First-principles data

V-Co compound VCo2 [Immm, #71] by r²SCAN (remark: doubtful) => cell volume V (Z = 2) 68.61 Å³, volume per atom 11.44 Å³
CuVO3 (copper vanadium oxide) [Cmcm, #63] by HISS => volume of the unit cell (Z = 4) 283.5 Å³
Au5Ag [R32] by GGA-PBEsol => conventional cell volume (hexagonal axes, Z = 3) 305.3 Å³
YNiZnSi2 [I-4m2] by GGA-PBEsol => volume of the unit cell (Z = 2) 153.4 Å³, volume per atom 15.34 Å³
Pb2CdSn2S5 [R-3m] by r²SCAN+SOC => cell volume (hexagonal axes) 732.7 Å³, number of atoms in the cell 30, volume per atom 24.42 Å³
vanadium(III) oxyfluoride [P41212, #92] by r²SCAN => unit cell volume (Z = 4) 130.8 Å³, volume per atom 10.90 Å³
RbKNaP (rubidium potassium sodium phosphide) [P63mc, #186] by GGA-PBEsol => cell volume V (Z = 2) 251.3 Å³, volume per atom 31.41 Å³
Hf3TiO8 (hafnium titanium oxide) [P-4m2, #115] by r²SCAN => unit-cell volume 128.0 Å³, number of formula units Z 1
ZrTeSe4 [C2/m, #12] by r²SCAN+D3(BJ) => conventional cell volume 321.3 Å³, number of formula units Z 2
Ta-Nb-W compound Ta2Nb3W [Cmmm, #65] by PET-OMAD-S (machine-learned potential) => volume of the unit cell (12 atoms) 206.8 Å³
Sn2Pt2S3Se5 [Pm] by rev-vdW-DF2 => unit-cell volume 268.6 Å³, number of atoms in the cell 12
SiC [C2/m] by r²SCAN => unit cell volume (16 atoms) 173.2 Å³
BiGa2S4 [P4/nnc] by HSE06+D3 => unit cell volume 641.8 Å³, number of formula units Z 4, volume per atom 22.92 Å³
Mg2Cd2HgS5 (magnesium cadmium mercury sulfide) [R3m, #160] by GGA-PBEsol => volume of the unit cell (hexagonal axes) 720.8 Å³, number of atoms in the cell 30, volume per atom 24.03 Å³
Ga5Al3As8 [R3m] by GFN1-xTB (tight binding) => cell volume V (hexagonal axes) 1110 Å³, number of atoms in the cell 48, volume per atom 23.12 Å³
Ca2MgO3 (calcium magnesium oxide) [Immm, #71] by mBEEF => cell volume 151.6 Å³, number of formula units Z 2
silver metaniobate [R3c, #161] by GGA-PBEsol => volume of the conventional unit cell (hexagonal axes, Z = 6) 360.0 Å³
VAu [P4/mmm] by MACE-MPA-0 (machine-learned potential) => volume of the unit cell (2 atoms) 31.59 Å³
Ag2TaNbTe5 (silver tantalum niobium telluride) [P-1, #2] by r²SCAN+rVV10 => unit-cell volume (Z = 8) 1854 Å³, volume per atom 25.75 Å³
La5NiTe2 [Pbam] by r²SCAN+rVV10 => volume of the conventional unit cell 484.3 Å³, number of atoms in the cell 16
GaNpCl4 (gallium neptunium chloride) [R-3m, #166] by r²SCAN+rVV10 => conventional cell volume (hexagonal axes) 491.8 Å³, number of formula units Z 3, volume per atom 27.32 Å³
AlNb2C2 [Immm] by GGA-PBEsol => unit-cell volume (Z = 2) 122.1 Å³
In3Ga2Te3Se2 [I4/mmm] by GGA-PBEsol => conventional cell volume 509.8 Å³, number of formula units Z 2
Na2MgGeS4 [I-42m, #121] by GGA-PBEsol => conventional cell volume 321.2 Å³, number of atoms in the cell 16